Ca7CuPt2O12 (C2), single Ca ↔ Cu site swap, charge: 0; DFT-r2SCAN; defect formation energy E_form of a closely spaced antisite pair -0.09 eV
Sc2Ag3Ga2 (Cmmm); DFT-r2SCAN; DOS at EF 0.52 per eV per atom
V4ZnC2S (P-6m2); PET-MAD-S 1.6 (machine-learned potential); bulk modulus B0 149 GPa
TaMnFeCo (F-43m); DFT-r2SCAN; interband ε2 at 3 eV 22; interband ε2 at 5 eV 14
Ag2BeSnTe4 (I-42m); r2SCAN+SOC (remark: The undoped crystal's own electrons and holes change the coefficient by 10 μV/K or more up to 10²⁰ per cm³ at 300 K, up to 10²⁰ at 600 K and up to 10²¹ at 900 K, and the second set's often at heavier doping and lower temperature too. Those values, of which some even have their sign reversed, hang on the overlap, and on giving electrons and holes the same relaxation time. r2SCAN can close a real gap); undoped electrical conductivity over relaxation time at 300 K 8.5 ×10¹⁸ per Ω m s; undoped electrical conductivity over relaxation time at 600 K 12 ×10¹⁸ per Ω m s; undoped electrical conductivity over relaxation time at 900 K 16 ×10¹⁸ per Ω m s
Ba4Ag2Mn2O2(AsO3)(AsO4)3 (P1); r2SCAN+U; spin splitting between the valence band edges 0.20 eV; width of the fully spin-polarized energy window above the CBM 1.44 eV
ScNbO4 (Pnc2), electrons; HSE06+SOC; Seebeck coefficient at 600 K and a carrier concentration of 1e+18 cm⁻³ -782 μV K⁻¹; Seebeck coefficient at 600 K and a carrier concentration of 1e+19 cm⁻³ -584 μV K⁻¹; Seebeck coefficient at 600 K and a carrier concentration of 1e+20 cm⁻³ -387 μV K⁻¹; Seebeck coefficient at 600 K and a carrier concentration of 1e+21 cm⁻³ -199 μV K⁻¹
TlAgPb2Cl6 (R3); r2SCAN+rVV10; E_above_hull 81 meV/atom; atomization energy per atom 3.15 eV per atom; calculated density 5.20 g/cm³; ΔHf (incl. SOC) -1.105 eV per atom